Calculated properties

- Pd₈CuSi₂ (C2/m, monoclinic): r2SCAN palladium 4d density of states at the Fermi energy per eV per palladium atom 0.25, copper 3d density of states at the Fermi energy per eV per copper atom 0.19, silicon 3p density of states at the Fermi energy per eV per silicon atom 0.33
- BaTe4O9 (C2/c): AMSET (on r2SCAN's bands) electron mobility (μ_e) in the PD 10.3 cm²/Vs, mobility μ_p of holes in the photodiode material 3.0 cm²/Vs
- BiCuSF₂ (Cmcm, orthorhombic): r2SCAN stiffness matrix element C11 99.3 GPa, stiffness matrix element C12 25.2 GPa, stiffness matrix element C13 63.2 GPa, stiffness matrix element C22 40.7 GPa, stiffness matrix element C23 48.0 GPa, stiffness matrix element C33 165 GPa
- V₃W₂Cr₄ (P3̄m1, trigonal): r2SCAN CIE L* 81, CIE a* 0.00, CIE 1976 b* coordinate 0.00, chroma (C*_ab) 1
- Y₄AgTe₂Se (P2/m, monoclinic): r2SCAN+rVV10 mean Bader atomic volume of silver 35.9 Å³, mean Bader atomic volume of yttrium 16.9 Å³, mean Bader atomic volume of tellurium 40.0 Å³, mean Bader atomic volume of selenium 32.6 Å³
- Mg₆PtSn₂ (Immm, orthorhombic): r2SCAN interband ε_2 at 0.5 eV 41, interband ε_2 at 0.75 eV 28, interband ε_2 at 1 eV 30, interband ε_2 at 1.25 eV 31, interband ε_2 at 1.5 eV 18, interband ε_2 at 2 eV 8.9
- monoclinic HfO2 (P21/c), Ba on Hf's site next to Zr on Hf's site: HSE06 (remark: the host may rearrange around Ba_Hf–Zr_Hf(+1); a lower state of Ba_Hf–Zr_Hf(+1) may be missing) total magnetic moment in charge state +1 1 μ_B
- I41/a CaMoO4(001) on Pa-3 FeS2(100): r2SCAN+rVV10 work per unit area to separate the interface into two free surfaces 1.37 J/m2, shortest nearest-neighbor distance across the interface 2.05 Å, interface dipole -0.294 eV
- Mo₃IrPt₂ (P4/mmm, tetragonal): SCAN density of states within about 0.2 eV of the Fermi energy 0.650 states/eV per atom
- Ba₂In₆Cd (P3̄m1, trigonal): MACE-MPA-0 (machine-learned potential) VRH shear modulus G 15.19 GPa, polycrystalline Young's modulus (Hill) 39.06 GPa, C11 47.33 GPa, C12 19.57 GPa, C13 21.65 GPa, C33 54.26 GPa
- 2D heterostructure PtSe₂/WS₂: r2SCAN+rVV10 with HSE06 band edges (remark: this method failed a lab check: barrier for holes) VBO (WS₂ relative to PtSe₂) 0.006 eV
- VNi (P4/mmm, tetragonal): PBEsol density of states within about 0.2 eV of the Fermi energy 0.924 states/eV per atom, Fermi velocity averaged over the Fermi surface 3.687 10⁵ m/s
- ZrAuIn (P6₃mc, hexagonal): optB88-vdW (remark: doubtful: it includes the strain energy of another functional's geometry) enthalpy of formation -0.44 eV atom⁻¹
- C₂H₅K₂NO₅S₂ (P2₁/c, monoclinic): HSE06 calculated bandgap 5.59 eV
- hafnium silicon oxynitride glass (Si/(Hf+Si) = 0.22, N/(N+O) = 0.5): r2SCAN (remark: a learned potential made the glass) ε_s 19.6
- La₂Ru₃IrGe₄ (P4̄m2, tetragonal): r2SCAN CIE L* 73, CIE a* -3, CIE 1976 b* coordinate 6, chroma (C*_ab) 6
- Ni₂SeS (Cmm2, orthorhombic): r2SCAN reflectivity at 450 nm 45 %, reflectivity at 550 nm 46 %, reflectivity at 633 nm 55 %, reflectivity at 650 nm 59 %
- CuAl2-type AgIn₂: r2SCAN unit cell dimension a 6.857 Å, c-axis length 5.741 Å, density ρ 8.305 g/cm³, average nearest-neighbor distance 2.933 Å, mean separation ⟨d⟩ between silver and its 10 closest neighbors 2.945 Å [experimental value: a = 6.883, c = 5.615 Å (CuAl2 type)]
- Zr₂Pd₂InSb (I4̄2d, tetragonal), calculated at 300 K: r2SCAN lattice thermal conductivity (k_L) 12 W m-1 K-1, phonon thermal conductivity of the isotopically pure crystal 12 W m-1 K-1, lattice thermal conductivity including grain-boundary scattering (100 nm grains) 6.5 W m-1 K-1, phonon thermal diffusivity D_ph 6.4 mm²/s, constant-volume heat capacity 1.84 MJ/(m³ K), C_v-weighted anharmonic phonon linewidth as % of frequency 0.46
- SrZnCr(PO4)2 (P-1), (-111) surface, ending in Zn (out of ZnO) over O (out of ZnO) and O: r2SCAN+U calculated E_gap at the surface 2.39 eV
- Y₂NBr₂Cl (C2/m, monoclinic): r2SCAN+rVV10 yttrium phonon band centre 171 1/cm, nitrogen phonon band centre 468 1/cm, bromine phonon band centre 117 1/cm, chlorine phonon band centre 189 1/cm
- Cu4CdZnSn2S8 (P-42m), (001) surface, ending in half a plane of Cu over 2 S and CdSn, from the bulk band edges: r2SCAN surface IP 4.94 eV
- CrSb₂Se₆ (R3, rhombohedral): HSE06 calculated bandgap 0.00 eV
- MgHgSe2 (Pmn21): r2SCAN + SOC (remark: The undoped crystal's own electrons and holes change the coefficient by 10 μV/K or more up to 10¹⁸ per cm³ at 900 K, and the second set's often at heavier doping and lower temperature too. Those values hang on the gap, and on giving electrons and holes the same relaxation time. r2SCAN usually makes a gap too narrow. HSE06 gives these bands a gap of 1.31 eV) intrinsic thermopower at 600 K with a scattering rate proportional to the density of states -718 uV/K, intrinsic thermopower at 900 K with a scattering rate proportional to the density of states -476 uV/K